DFT results

r2SCAN with spin–orbit coupling predicts that Rb2CuFeSe4 (Fddd) has an orbital moment per Cu atom (M ∥ a) of 0.001 μB, an orbital moment per Fe atom (M ∥ a) of 0.084 μB and an orbital magnetic moment of copper with spins along the b axis of 0.005 μB.
DFT-r2SCAN gives Ti8In4BN3 (P-3m1) a bulk elastic modulus of 137 GPa.
DFT-r2SCAN gives Na3Pd3IrO8 (C2/m) a per-atom electron population of the occupied Pd(4d) states of 8.3, a DOS-weighted average of E − E_VBM over occupied Pd 4d states of -2.82 eV, a per-atom electron population of the occupied Ir(5d) states of 6.4, a DOS-weighted average of E − E_VBM over occupied Ir 5d states of -4.33 eV, a per-atom electron population of the occupied O(2p) states of 4.9 and a DOS-weighted average of E − E_VBM over occupied O 2p states of -4.03 eV.
r2SCAN+rVV10 predicts that the interface between In(101) and BeAl2O4(100) has an interfacial spacing d of 2.19 Å.
DFT-r2SCAN gives the (Ge_Al + F_O) complex in α-Al2O3 a metastable (+/2+) defect level above the top of the valence band of 4.00 eV, a metastable (0/+) defect level above the top of the valence band of 3.60 eV, a metastable (-/0) defect level above the top of the valence band of 6.71 eV and a metastable (2-/-) defect level above the top of the valence band of 6.49 eV.
DFT-r2SCAN gives CsKCaF4 (I4mm) an energy above the convex hull of 46 meV atom⁻¹, a cohesion energy of 4.48 eV atom⁻¹ and a calculated density of 3.42 g cm⁻³.
PBEsol+SOC gives CoPd5 (R32) (-3% biaxial (0001) strain at constant perpendicular cell length) a density of electronic states g(E) within roughly 0.2 eV on either side of the Fermi level of 1.287 states/eV per atom, a largest local magnetic moment (spin contribution) of 2.103 μB and a maximum magnitude of the site-projected orbital moment of 0.106 μB.
DFT-r2SCAN gives Sc2Ir3Ga (P63/mmc) a ρλ figure of merit along the worst transport axis of 24.1 ×10⁻¹⁶ Ω m².
r2SCAN+rVV10 shifted to the HSE06 gap predicts that TlSr2PuBr8 (P2/m) has a n (λ = 589 nm, E at 21° to c) of 1.78, a refractive index n at 21° from [100] (λ = 589 nm) of 1.80 and a nb(589 nm) of 1.82.
DFT-r2SCAN gives LuWO4Cl (P-1) (T = 600 K) a cubic anharmonic force as a percentage of the harmonic force at classical thermal displacements of 20, a 100 × τ_4ph⁻¹/τ_total⁻¹ for heat-carrying modes of 22 and a 100 × κC/(κP + κC) of 25.
r2SCAN with HSE06 band edges gives O_P in MoFe2P12 (Pbcn) (Wyckoff position 8d at (0.09, 0.44, 0.36), chemical potential limit that minimizes the defect formation energy) a charge-state +1 formation energy (EF at the VB maximum) of 1.69 eV, a charge-state 0 formation energy (EF at the VB maximum) of 2.25 eV and a charge-state -1 formation energy (EF at the VB maximum) of 3.13 eV.
r2SCAN+rVV10 gives C18H30N12NiO8S6 (P-1) a mean atoms-in-molecules (AIM) charge on Ni of 0.73 e, a mean atoms-in-molecules (AIM) charge on C of 0.26 e, a mean atoms-in-molecules (AIM) charge on O of -1.37 e, a mean atoms-in-molecules (AIM) charge on N of -1.00 e, a mean atoms-in-molecules (AIM) charge on H of 0.37 e and a mean atoms-in-molecules (AIM) charge on S of 1.05 e.